DFT results

1. Ca<sub>3</sub>Pd<sub>20</sub>Ge<sub>6</sub> [#225]: r²SCAN volume 16.5 Å³/atom
2. Au<sub>8</sub>SnS<sub>6</sub> [#33]: r²SCAN density 8.45 g/cm³, energy above competing phases 98 meV/atom, cohesive energy 3.31 eV/atom